Formula & Space group & Case & Functional & Result \\
\hline
orthorhombic InPO$_{4}$ & Cmcm, orthorhombic & lattice fixed to that of BiPO$_{4}$ & r2SCAN+D3(BJ) & ε$_{s}$ 28.9 \\
tetragonal K$_{2}$LiReO$_{4}$ & I$\bar{4}$, tetragonal & - & r²SCAN & calculated direct band gap 2.03 eV; calculated band gap with SOC 1.82 eV \\